## Ba$_2$SeH$_2$ (I4/mmm, No. 139)
r2SCAN-L results
cell volume V (10 atoms): 240.1 Å³
volume per atom: 24.01 Å³

## Cu$_2$CdSnSeS$_3$ (Cm, No. 8)
r2SCAN results
conventional cell volume: 351.7 Å³
number of atoms in the cell: 16